DFT results

Ba2ReH7 (#8), (001) biaxial strain, ε∥ = +1.6%, ε⊥ = 0 | r²SCAN | mean distance to the nearest neighbour 1.905 Å | shortest distance from Re to its first shell of neighbours 1.691 Å | longest distance from Re to its first shell of neighbours 1.793 Å
Nb2PdSi2 (1 0 0) surface (#127), slab thickness = 15.9 Å | r²SCAN | mean distance to the nearest neighbour 2.469 Å | distance between the film's outermost nuclei 14.67 Å | shortest distance between two atoms 2.337 Å
BaSrBi2S5 (#8), strained +2.4% in shear between [100] and [010] | r²SCAN | mean distance to the nearest neighbour 2.814 Å | shortest distance from Sr to its first shell of neighbours 2.990 Å | longest distance from Sr to its first shell of neighbours 3.314 Å
Co4Ni3 (0001) surface (#176), slab thickness = 7.9 Å | r²SCAN | mean distance to the nearest neighbour 2.408 Å | distance between the film's outermost nuclei 5.938 Å | shortest distance between two atoms 2.392 Å
FeAu4 (1 0 1) surface (#139), slab thickness = 8.4 Å | r²SCAN | mean distance to the nearest neighbour 2.703 Å | distance between the film's outermost nuclei 7.854 Å | shortest distance between two atoms 2.564 Å
FePt5 (10-10) surface (#189), slab thickness = 8.2 Å | r²SCAN | mean distance to the nearest neighbour 2.642 Å | distance between the film's outermost nuclei 6.724 Å | shortest distance between two atoms 2.616 Å
AgMnTiSe4 (#12), constrained to the AgMnTiS4 lattice | GGA-PBEsol | mean distance to the nearest neighbour 2.382 Å | mean distance from the Se site to its 4 nearest neighbours 2.405 Å
Zr4Se3S5 (#8), constrained to the Nb4Se3S5 lattice | rVV10 | mean distance to the nearest neighbour 2.560 Å | mean distance from the Zr site to its 6 nearest neighbours 2.584 Å
SrMgO2 (#129), constrained to the BaMgO2 lattice | r²SCAN | mean distance to the nearest neighbour 2.175 Å | mean distance from the Sr site to its 14 nearest neighbours 3.110 Å
AgCuSeO4 (#82), constrained to the AgCuSO4 lattice | r²SCAN | mean distance to the nearest neighbour 1.820 Å | mean distance from the Se site to its 4 nearest neighbours 1.675 Å
Zr4NbN4 (1 0 0) surface (#87), slab thickness = 14.1 Å | r²SCAN | mean distance to the nearest neighbour 2.175 Å | distance between the film's outermost nuclei 13.50 Å | shortest distance between two atoms 2.056 Å
ScInTe3 (Cmc21), sheet, 2 layers | r2SCAN+rVV10 | mean distance to the nearest neighbour 2.806 Å | height between the outermost atoms 19.26 Å | mean spacing of the layers 10.92 Å
MgHgO2 (0 0 1) surface (#15), slab thickness = 8.0 Å | HSE | mean distance to the nearest neighbour 1.998 Å | distance between the film's outermost nuclei 5.891 Å | shortest distance between two atoms 1.981 Å
Y2Pt6Al, (001)-oriented film, ~12 Å thick, indexed on the ordered crystal's axes, outermost Pt replaced by Pd | GGA-PBEsol | mean distance to the nearest neighbour 2.555 Å | height between the outermost atoms 9.626 Å | distance from a replaced site to the nearest atom of the rest of the film 2.433 Å
LaZrTe3 (0 0 1) surface (#12), slab thickness = 9.4 Å | r²SCAN | mean distance to the nearest neighbour 2.958 Å | distance between the film's outermost nuclei 7.731 Å | shortest distance between two atoms 2.838 Å
LiO8 (C2) | r²SCAN (remark: doubtful) | mean distance to the nearest neighbour 1.318 Å | shortest distance from O to its first shell of neighbours 1.206 Å | longest distance from O to its first shell of neighbours 1.233 Å
alpha-Ti (P63/mmc), -2.4% uniaxial strain along [1-100], other dimensions held | GGA-PBEsol | mean distance to the nearest neighbour 2.823 Å | shortest distance from Ti to its first shell of neighbours 2.823 Å | longest distance from Ti to its first shell of neighbours 2.901 Å
LiEuO2 (1 0 0) surface (#62), slab thickness = 16.9 Å | GGA-PBEsol | mean distance to the nearest neighbour 1.940 Å | distance between the film's outermost nuclei 15.76 Å | shortest distance between two atoms 1.731 Å
W2GeSn3 (#8), strained +6.75% in shear between [010] and [001] | r²SCAN | mean distance to the nearest neighbour 2.731 Å | shortest distance from Ge to its first shell of neighbours 2.654 Å | longest distance from Ge to its first shell of neighbours 3.064 Å
ZnNbCu4 (#216), constrained to the MgNbCu4 lattice | r²SCAN | mean distance to the nearest neighbour 2.577 Å | mean distance from the Zn site to its 16 nearest neighbours 2.890 Å
LiSrAs (#187), constrained to the LiBaAs lattice | GGA-PBEsol | mean distance to the nearest neighbour 2.869 Å | mean distance from the Sr site to its 12 nearest neighbours 3.434 Å
Mg4PtPdGe2 (P-6m2), (11-20) surface, 4.4 Å film | r²SCAN | mean distance to the nearest neighbour 2.603 Å | distance between the film's outermost nuclei 2.527 Å | shortest distance between two atoms 2.422 Å
Co2P2O7 (C2/m), spins 120° spiral | GGA-PBEsol | mean distance to the nearest neighbour 1.622 Å
URh2Ge2 (I4/mmm), +2.4% uniaxial strain along [100], other dimensions held | GGA-PBEsol | mean distance to the nearest neighbour 2.585 Å | shortest distance from Rh to its first shell of neighbours 2.446 Å | longest distance from Rh to its first shell of neighbours 2.461 Å